First-principles data

## cubic GaTlFr2Cl6 (Fm-3m, cubic)
PET-MAD-S 1.6+D3(BJ) (machine-learned potential) results
cell volume V: 1238 Å³
number of formula units Z: 4
volume per atom: 30.95 Å³

## triclinic Ca2NaGeO4F (P1, triclinic)
DFT-HSE06 results
cell volume V: 506.5 Å³
number of atoms in the cell: 36
volume per atom: 14.07 Å³

## trigonal HfPbK2O4 (P-3m1, trigonal)
DFT-PBEsol results
cell volume V: 147.6 Å³
number of formula units Z: 1

## Ba4Fe (Pm-3m)
HISS results
cell volume V: 282.4 Å³
number of atoms in the cell: 5

## tetragonal WSi2 (I4/mmm, tetragonal)
PET-OMAD-S (machine-learned potential) results
cell volume V (Z = 2): 80.27 Å³

## monoclinic InTl5Au6Ba2 (Pm, monoclinic)
r2SCAN+D3(BJ)-ATM results
cell volume V (Z = 1): 359.0 Å³

## rhombohedral NiLuF6 (R-3, rhombohedral)
DFT-r2SCAN results
remark: doubtful: the cell isn't fully relaxed
cell volume V (hexagonal axes, 24 atoms): 322.1 Å³
volume per atom: 13.42 Å³

## tetragonal ZnPb2Br6 (I4/mmm, tetragonal)
r2SCAN+rVV10 results
cell volume V: 504.1 Å³
number of formula units Z: 2

## orthorhombic Ni2RhSc3Si3 (Amm2, orthorhombic)
DFT-r2SCAN results
cell volume V (Z = 2): 270.9 Å³

## Sn5Si2C (Cmm2)
MACE-MPA-0 (machine-learned potential) results
remark: doubtful: it relaxed to a cell whose proportions differ from the given one's by over 8%
cell volume V (Z = 2): 408.8 Å³

## monoclinic TaNS (P2_1/c, monoclinic)
DFT-r2SCAN results
cell volume V (Z = 4): 163.0 Å³

## orthorhombic TaMg2AcN4 (Pmn2_1, orthorhombic)
DFT-r2SCAN results
cell volume V: 246.7 Å³
number of formula units Z: 2

## trigonal SnInPd4Y2 (P-3m1, trigonal)
DFT-r2SCAN results
cell volume V: 161.4 Å³
number of atoms in the cell: 8
volume per atom: 20.17 Å³

## trigonal Sm2O2S (P-3m1, trigonal)
DFT-PBEsol results
cell volume V: 84.77 Å³
number of atoms in the cell: 5
volume per atom: 16.95 Å³

## trigonal InNi9Sb2 (P-3m1, trigonal)
SOGGA11 results
cell volume V (Z = 1): 167.3 Å³

## orthorhombic SnBa3S4 (Pmm2, orthorhombic)
DFT-r2SCAN results
cell volume V (Z = 1): 251.2 Å³

## MnS2 (Fmm2)
rev-vdW-DF2 results
remark: doubtful: it relaxed to a cell whose proportions differ from the given one's by over 8%
cell volume V: 192.8 Å³
number of formula units Z: 4

## trigonal Ca2SeH2 (P-3m1, trigonal)
MACE-MPA-0 (machine-learned potential) results
cell volume V: 95.87 Å³
number of formula units Z: 1

## ScMoSnN (P-3m1)
r2SCAN-L results
cell volume V (Z = 2): 127.6 Å³

## cubic Hf3MgN4 (Pm-3m, cubic)
PET-MAD-S 1.6 (machine-learned potential) results
cell volume V (Z = 1): 90.31 Å³

## alpha-Mg2SiO4
DFT-r2SCAN results
cell volume V (Z = 4): 287.6 Å³
volume per atom: 10.27 Å³

## Rb2K2OAt2 (I4/mmm)
r2SCAN+rVV10 results
cell volume V: 524.3 Å³
number of atoms in the cell: 14
volume per atom: 37.45 Å³

## LiNbO3-type SnMgO3
DFT-r2SCAN results
cell volume V (hexagonal axes): 333.8 Å³
number of atoms in the cell: 30

## monoclinic Al8Pt4IrNi (P2/m, monoclinic)
optPBE-vdW results
cell volume V: 216.0 Å³
number of atoms in the cell: 14

## orthorhombic Pd7Ti3 (Pmmm, orthorhombic)
DFT-r2SCAN results
cell volume V: 151.4 Å³
number of formula units Z: 1

## rock-salt NaF (Fm-3m)
DFT-r2SCAN results
cell volume V: 95.67 Å³
number of formula units Z: 4
volume per atom: 11.96 Å³

## monoclinic Sn2Ir2La (P2_1/m, monoclinic)
DFT-r2SCAN results
cell volume V (10 atoms): 222.7 Å³

## tetragonal Au2VTi5 (P-4m2, tetragonal)
mBEEF results
cell volume V: 126.8 Å³
number of atoms in the cell: 8

## SrBaTi2O6 (Amm2)
revPBE results
cell volume V: 264.1 Å³
number of atoms in the cell: 20

## orthorhombic Si2CN4 (Aea2, orthorhombic)
MACE-MPA-0 (machine-learned potential) results
cell volume V: 381.8 Å³
number of formula units Z: 4

## Na5AgTe3 (P-62m)
PET-OMat-S (machine-learned potential) results
cell volume V: 303.8 Å³
number of formula units Z: 1

## tetragonal Sr4TeSe3 (P4/mmm, tetragonal)
DFT-PBEsol results
cell volume V: 252.3 Å³
number of formula units Z: 1
volume per atom: 31.54 Å³